Calculated properties

| formula | symmetry | case | method | theoretical band gap [eV] |
|---|---|---|---|---|
| YNi4Sn | Cmmm | - | MS1 | 0.00 |
| FrKAgAuTe2 | P3m1 | 1/1 SL | r²SCAN | 0.00 |
| ordered Si0.625Ge0.375 | P-43m | - | M06-SX | 0.93 |
| YbY2RhPd2Pb3 | Amm2 | - | r²SCAN | 0.00 |
| RbH5P2O8 | C2/c | - | HSE | 7.62 |
| Na2Li2CaBi2(11-20) | R-3m | thickness t = 7.4 Å | HSE12 | 1.12 |
| Au7Al | Fm-3m | - | DFT-LDA | 0.00 |
| Gd2WO6 | P212121 | - | HSE | 4.95 |
| potassium hexafluorotantalate | R-3 | - | HSE | 8.69 |
| ordered TlGa0.5Al0.5Te2 | I-42m | - | HSE | 0.96 |
| Na3GeS3 | P21/c | - | r²SCAN | 2.98 |
| RbKHfS3 | C2/c | - | HSE | 3.16 |